[r²SCAN+rVV10] hexagonal V2AlC(0001) on a tetragonal NdSF(001) substrate (remark: this method failed a lab check: work of separation): interface separation energy = 2.45 J m-2
[r²SCAN+rVV10] cubic KCl(100) on a hexagonal BN(0001) substrate: interface separation energy = 0.251 J m-2, shortest film–substrate distance = 3.37 Å, interface dipole barrier = 0.167 eV
[r²SCAN+rVV10] Pbcn Mo2C(101) on Fm-3m ZrO2(111) (remark: this method failed a lab check: work of separation): interface separation energy = 1.86 J m-2
[r²SCAN+rVV10] Pmmn Cu3Al(100) on P-3m1 Ho2O2Se(0001) (remark: this method failed a lab check: work of separation): interface separation energy = 1.05 J m-2